First-principles data

crystal & space group & system & method & remark & result & expt. \\
\hline
Hf2CGe & R3m & - & HSE06 & - & DOS within ~0.2 eV of E_F 0.336 states/eV per atom; average band velocity magnitude at E_F 7.063 10⁵ m/s & - \\
Nb4B2SnTe & P-6m2 & - & r²SCAN+SOC & - & DOS within ~0.2 eV of E_F 0.378 states/eV per atom & - \\
LaY2Co2B2O3 & I4/mmm & -0.5% biaxial strain in the (001) plane & rMS-RPBEl & - & DOS within ~0.2 eV of E_F 0.289 states/eV per atom & - \\
Ru2GaGe & Fm-3m & - & PBEsol+SOC & - & DOS within ~0.2 eV of E_F 0.575 states/eV per atom & - \\
TaW3 & Immm & (001) biaxial strain, ε = +1% & r²SCAN & - & DOS within ~0.2 eV of E_F 0.351 states/eV per atom; average band velocity magnitude at E_F 7.833 10⁵ m/s; strain energy per atom 4.774 meV atom⁻¹; mean in-plane stress σ_∥ (positive = tensile) 4.556 GPa & - \\
Zr2MoAu & P4/mmm & - & LDA & - & DOS within ~0.2 eV of E_F 0.771 states/eV per atom; average band velocity magnitude at E_F 4.029 10⁵ m/s & - \\
Hf5Zn3 & P4/mmm & -3% biaxial (001) strain at constant perpendicular cell length & PBEsol & doubtful: the k-mesh, or the interpolation on it, may be too coarse & DOS within ~0.2 eV of E_F 0.629 states/eV per atom & - \\
Ti2RuNiAl2 & P-6m2 & - & PBEsol & - & DOS within ~0.2 eV of E_F 0.758 states/eV per atom; modulus of rigidity (Hill average) 49.00 GPa; E_VRH 133.5 GPa; C11 277.8 GPa; C12 143.5 GPa; C13 95.79 GPa & - \\
Sc3BC3 & - & thin film exposing the (110) face, ~12 Å thick, indexed on the ordered crystal's axes, outermost Sc replaced by Mg & PBEsol & - & DOS within ~0.2 eV of E_F 0.390 states/eV per atom & - \\
1T-VTe2 & P-3m1 & +4.5% shear strain between [1-100] and [11-20] & r²SCAN & - & DOS within ~0.2 eV of E_F 0.486 states/eV per atom; average band velocity magnitude at E_F 3.285 10⁵ m/s; degree of spin polarisation around E_F 57.73 %; maximum local spin moment 1.634 Bohr magnetons & - \\
LaAuAs & I41md & - & r²SCAN & - & DOS within ~0.2 eV of E_F 0.521 states/eV per atom & - \\
URe2 & Fd-3m & - & PBEsol & - & DOS within ~0.2 eV of E_F 2.141 states/eV per atom; degree of spin polarisation around E_F 26.29 %; maximum local spin moment 0.620 Bohr magnetons & - \\
Sc3N & P63/mcm & - & LDA & - & DOS within ~0.2 eV of E_F 1.403 states/eV per atom & - \\
Fe3Co3Pt2Ni2 & P4mm & (110) surface, 7.9 Å film & r²SCAN & - & DOS within ~0.2 eV of E_F 0.641 states/eV per atom; degree of spin polarisation around E_F -56.60 %; maximum local spin moment 3.234 Bohr magnetons & - \\
PdV & Pm-3m & - & HSE06 & - & DOS within ~0.2 eV of E_F 0.730 states/eV per atom; maximum local spin moment 2.452 Bohr magnetons & - \\
NbTi2Ru & P4/mmm & - & HSE06 & - & DOS within ~0.2 eV of E_F 0.679 states/eV per atom; average band velocity magnitude at E_F 4.561 10⁵ m/s & - \\
Zr2TiAu & P4/mmm & (100) biaxial strain, ε = +0.8% & MS2 & - & DOS within ~0.2 eV of E_F 0.884 states/eV per atom & - \\
L12 Fe3Ga & Pm-3m & - & SCAN & - & DOS within ~0.2 eV of E_F 0.419 states/eV per atom; average band velocity magnitude at E_F 3.502 10⁵ m/s; degree of spin polarisation around E_F -51.73 %; maximum local spin moment 2.517 Bohr magnetons & Fe3Ga (Fm-3m): ordered moment 2.18 μB (for Fe, 298 K, site D) \\
Sc3SiS2 & Immm & (001) biaxial strain, ε = +1% & PBEsol & - & DOS within ~0.2 eV of E_F 0.311 states/eV per atom; strain energy per atom 2.174 meV atom⁻¹; mean in-plane stress σ_∥ (positive = tensile) 1.913 GPa & - \\
Ba2ScAuSe6 & Fm-3m & - & TPSS & - & DOS within ~0.2 eV of E_F 0.634 states/eV per atom & - \\
NbRhSb & F-43m & - & optPBE-vdW & - & DOS within ~0.2 eV of E_F 1.514 states/eV per atom; average band velocity magnitude at E_F 1.928 10⁵ m/s & - \\
Y2TeSe & R3m & +0.75% uniaxial deformation along [11-20] & PBEsol & - & DOS within ~0.2 eV of E_F 0.195 states/eV per atom; strain energy per atom 0.351 meV atom⁻¹; longitudinal stress in uniaxial tension (+) or compression (−) 0.619 GPa & - \\
Au2PSe & R-3m & - & r²SCAN & - & DOS within ~0.2 eV of E_F 0.429 states/eV per atom; average band velocity magnitude at E_F 8.368 10⁵ m/s & - \\
TiAgZn2 & Fm-3m & keeping the ZrAgZn2 lattice & PBEsol & - & DOS within ~0.2 eV of E_F 0.674 states/eV per atom; average band velocity magnitude at E_F 3.154 10⁵ m/s & - \\
TiTaSb & I4/mmm & - & PBEsol & - & DOS within ~0.2 eV of E_F 0.624 states/eV per atom & - \\
PtInPb & P4/nmm & keeping the PtAlIn lattice & HSE06 & - & DOS within ~0.2 eV of E_F 0.254 states/eV per atom & - \\
NdFe2Si2 (1 0 1) & I4/mmm & 7.3 Å thin film & PBEsol+U+SOC & - & DOS within ~0.2 eV of E_F 0.894 states/eV per atom; maximum local spin moment 2.798 Bohr magnetons; maximum absolute m_orb over all atomic sites 1.653 Bohr magnetons & - \\
HfCu6Sb & P4/mmm & - & PBEsol & - & DOS within ~0.2 eV of E_F 0.362 states/eV per atom & - \\
YW2Si2C & P4/mmm & - & optB88-vdW & - & DOS within ~0.2 eV of E_F 0.425 states/eV per atom & - \\
Hf3RhS6 (11-20) & R-3 & 9.1 Å thin film & HSE03 & - & DOS within ~0.2 eV of E_F 0.241 states/eV per atom & - \\
YbPt & Pm-3m & (111) biaxial strain, ε = +1.2% & r²SCAN+rVV10 & - & DOS within ~0.2 eV of E_F 0.223 states/eV per atom; average band velocity magnitude at E_F 3.032 10⁵ m/s; strain energy per atom 3.108 meV atom⁻¹; mean in-plane stress σ_∥ (positive = tensile) 2.076 GPa & - \\
L12 TaRh3 & Pm-3m & - & BEEF-vdW & - & DOS within ~0.2 eV of E_F 0.584 states/eV per atom; average band velocity magnitude at E_F 4.959 10⁵ m/s & - \\